Calculated properties

When barium strontium aluminum sulfide (BaSrAl4S8) [C222, no. 21] is calculated with vdW-DF2, the unit-cell volume is 737.5 Å³, the number of formula units Z is 2 and the volume per atom is 26.34 Å³.